DFT results

Compound  Space group  Theory  Conventional cell volume (30 atoms) [Å³]
Ba4Sr2Sn3Tc3O18  P4/mmm  HSE06  398.4